Computed values

With r²SCAN, we obtain for CaCo2RhSi2 in Imma a CIELAB lightness L* of 75, an a* coordinate in CIELAB color space of 0.00, a b* (CIELAB color) of 4 and a CIELAB chroma C* of 4.

Calculations on ZrAu6Al2 in P-3m1 with r²SCAN yield a CIELAB lightness L* of 77, an a* coordinate in CIELAB color space of 2, a b* (CIELAB color) of 1 and a CIELAB chroma C* of 2.